[r2SCAN+rVV10] KZnBi (P6_3/mmc): energy above hull = 0.0 meV/atom, cohesive energy = 2.08 eV/atom, states at Fermi level = 0.015 per eV per atom, unenhanced Sommerfeld coefficient = 0.09 mJ/(mol K²), density = 5.32 g/cm³, formation energy with spin-orbit coupling = -0.349 eV/atom
[r2SCAN meta-GGA] YMgPd4Al2 (R-3m): energy above hull = 56 meV/atom, cohesive energy = 4.52 eV/atom, states at Fermi level = 0.41 per eV per atom, unenhanced Sommerfeld coefficient = 7.84 mJ/(mol K²), density = 7.32 g/cm³
[r2SCAN meta-GGA] URh6Pb (P4/mmm): energy above hull = 0.0 meV/atom, cohesive energy = 5.50 eV/atom, states at Fermi level = 0.78 per eV per atom, unenhanced Sommerfeld coefficient = 14.72 mJ/(mol K²), density = 13.87 g/cm³, formation energy with spin-orbit coupling = -0.409 eV/atom
[r2SCAN meta-GGA] antiperovskite Ce3AlN (Pm-3m): energy above hull = 0.0 meV/atom, cohesive energy = 4.94 eV/atom, states at Fermi level = 1.15 per eV per atom, unenhanced Sommerfeld coefficient = 13.60 mJ/(mol K²), density = 6.47 g/cm³